DFT-PBEsol gives La3YSc4Sb4 (I4mm) (+5.4% shear strain between [001] and [100]) an average DOS within approximately ±0.4 eV of the Fermi level of 1.160 states/eV per atom, a ΔE vs. the undeformed cell of 7.091 meV atom⁻¹ and a shear component of the stress tensor of 1.484 GPa.
DFT-r2SCAN gives ErFe5P3 (Pnma) a Fermi-level DOS projected onto Er 5d orbitals (per eV per Er atom) of 0.28, a Fermi-level DOS projected onto Fe 3d orbitals (per eV per Fe atom) of 0.63 and a Fermi-level DOS projected onto P 3p orbitals (per eV per P atom) of 0.14.
r²SCAN+rVV10 predicts that (NH3OH)3PO4 (R3c) has an in-plane electron effective mass m*_ab of 2.9 m0 and a m_e*[001] of 0.74 m0.
DFT-r2SCAN predicts that ZrTa5C5 (C2/m) has a total DOS at the Fermi energy calculated with SOC of 0.27 per eV per atom and an E_coh (SOC) of 8.12 eV atom⁻¹.
DFT-r2SCAN gives SrYMg2Au4 (R-3m) a 400–700 nm absorption cross section per volume of a sphere in water in the small-particle limit of 35 μm²/μm³ and a 700–1350 nm absorption cross section per volume of a sphere in water in the small-particle limit of 5.0 μm²/μm³.
r²SCAN+D3(BJ) predicts that SnHfV2S8 (P2/m) (remark: without LO-TO splitting) has an ω_max(Γ) of 351 cm-1.
DFT-r2SCAN predicts that the (110) surface of MnFeCo2 (P4/mmm) has a WF of 4.66 eV.
r²SCAN+rVV10 predicts that Zn2Ga9AlSiAs2Te11Se2 (P1) has an E_form of -0.43 eV atom⁻¹.
DFT-r2SCAN predicts that K3Fe2GaO6 (P21) has a maximum local moment m_max of 3.58 μ_B, a μ_0M_s of 0.00 T and an energy by which FM order is favored over the best competing order of -396 meV per magnetic atom.
MACE-MPA-0+D3(BJ) (machine-learned potential) predicts that LiHg2InS4 (Pmn2_1) has an E_form of -0.62 eV atom⁻¹.
r²SCAN+U predicts that nickel ultraphosphate (NiP4O11) (P-1) has an E_form of -2.22 eV atom⁻¹.
DFT-HSE06 gives PbCd3Se3Te (Pmm2) (-1.5% biaxial strain in the (010) plane) a calculated band gap E_g of 1.94 eV.
DFT-r2SCAN gives CsKReF6 (P-31c) a V_zz at the Cs nucleus of -0.125 ×10²¹ V/m², a cesium electric field gradient (EFG) asymmetry parameter of 0.00, an absolute value of the nuclear quadrupole coupling constant of cesium of 0.010 MHz, a Cs NQR frequency ν_NQR (highest line) of 0.002 MHz, a V_zz at the K nucleus of 2.17 ×10²¹ V/m² and a potassium electric field gradient (EFG) asymmetry parameter of 0.00.
DFT-HSE06 gives the (10-10) surface of Sc4Rh2CoPd (R-3m) (3.9 Å film) an average DOS within approximately ±0.2 eV of the Fermi level of 0.456 states/eV per atom.
HSE06 with spin–orbit coupling gives ordered Cd0.5Zn0.5Se (P3m1) an undoped thermopower at 900 K with ∇T along a of -644 uV/K and an undoped thermopower at 900 K with ∇T along c of -829 uV/K.
DFT-r2SCAN gives orthorhombic Nd2TiO5 (at 300 K) a κ_L along a of 4.5 W/(m K), a κ_L,b of 8.4 W/(m K) and a lattice thermal conductivity along [001] of 4.0 W/(m K).
DFT-r2SCAN gives RbCsPb2As2 (C2/m) a lowest Γ-point phonon frequency excluding acoustic modes (imaginary reported as negative) of 31.75 cm-1.
LAK predicts that BeCd2ZnSe4 (R3m) has a calculated band gap E_g of 1.84 eV.
DFT-r2SCAN predicts that ScZrMo2C3 (Cm) has an elastic modulus c44 of 116 GPa, an elastic modulus c55 of 78.8 GPa, an elastic modulus c66 of 120 GPa, an elastic modulus c15 of -16.8 GPa, an elastic modulus c25 of -0.9 GPa and an elastic modulus c35 of -22.6 GPa.
DFT-r2SCAN predicts that MgAlO(AsO4) (C2/c) has a crystal density of 3.82 g/cm3.
DFT-r2SCAN gives Sr3PdAl3Ge2 (P-62m) (on the lattice of Ca3PdAl3Ge2) a room-temperature resistivity of 44.8 micro-ohm cm.
DFT-r2SCAN predicts that BaSrV4N8 (P-31m) (at 300 K) has a κ_L along a of 7.0 W/(m K), a κ_L,b of 7.0 W/(m K) and a lattice thermal conductivity along [001] of 2.6 W/(m K).
r²SCAN+rVV10 shifted to the HSE06 gap gives Nd3N2SeBr (Pnma) a RI at 589 nm (along a) of 2.63, a refractive index along the b axis at 589 nm of 2.64 and a c-axis refractive index at 589 nm of 2.69.
r²SCAN with HSE06 band edges predicts that Cr at the Zn position (Cr_Zn) in Hg2CdZnS4 (I-42m) (remark: further charges may be stable) has an E(+/2+) - E_VBM of 0.58 eV, an E_CBM - E(+/2+) of 0.79 eV, an E(0/+) - E_VBM of 1.17 eV and an E_CBM - E(0/+) of 0.20 eV.
DFT-r2SCAN gives Gd2AlGe2 (C2/c) a volume scaling exponent of the magnetic moment of 0.02 and an incompressibility K of 81.4 GPa.
DFT-r2SCAN predicts that Sr2PdGe2 (C2/m) has a bare intraband plasma frequency ħω_p of 2.73 eV, a lowest bare plasma energy over all polarisations of 1.17 eV, a lowest plasmon excitation energy of 12.36 eV, a solar absorptance α_s (opaque) of 53 %, a visible light transmission (VLT) through a 10 nm film of 36 % and a hyperbolic bandwidth of 0.41 eV.
r²SCAN with HSE06 band edges predicts that Cr at the In position (Cr_In) in rh-indium(III) oxide (in the growth that favours it most) has a formation energy ΔE_f with the Fermi level at the center of the bandgap of -0.04 eV.
PET-OMat-S+D3(BJ) (machine-learned potential) predicts that Sn7GeAs8Se8 (P2) (at 1 GPa) has a lowest Γ-point phonon frequency excluding acoustic modes (imaginary reported as negative) of 22.22 cm-1.
HSE06 with spin–orbit coupling gives holes in Ag2HgSiO4 (Fmm2) an absolute Seebeck coefficient S(T = 600 K) at doping level N = 1e+18 cm⁻³ of 744 uV/K, an absolute Seebeck coefficient S(T = 600 K) at doping level N = 1e+19 cm⁻³ of 546 uV/K, an absolute Seebeck coefficient S(T = 600 K) at doping level N = 1e+20 cm⁻³ of 350 uV/K and an absolute Seebeck coefficient S(T = 600 K) at doping level N = 1e+21 cm⁻³ of 170 uV/K.
DFT-r2SCAN predicts that Na5H7Se4O18 (P-1) has an elastic modulus c11 of 55.4 GPa, an elastic modulus c12 of 21.1 GPa, an elastic modulus c13 of 20.4 GPa, an elastic modulus c22 of 59.3 GPa, an elastic modulus c23 of 25.4 GPa and an elastic modulus c33 of 70.9 GPa.
r²SCAN+rVV10 gives IrSbTe (Pmn2_1) a bulk modulus B of 132 GPa.
HISS gives the (101) surface of Hg2SiTe4 (I-42m) (16.7 Å film) a surface ionization potential (IP) of 5.94 eV.